DFT-r2SCAN run on Ga8CoY2 [P4/mmm] finished: ε″ (interband, 3 eV) = 18, ε″ (interband, 5 eV) = 6.9
r2SCAN+rVV10 run on SnSiSe3 [P-31m] finished: ε″ (interband, 3 eV) = 7.7, ε″ (interband, 5 eV) = 11